Simulation summary

Compound	Symmetry	System	Theory	Cubic force at classical thermal amplitudes (% of harmonic)	100 × τ_4ph⁻¹/τ_total⁻¹ for heat-carrying modes	Percentage contribution of tunneling to thermal conductivity
copper selenate (CuSeO4)	Pnma	at 300 K	r2SCAN meta-GGA	17	18	14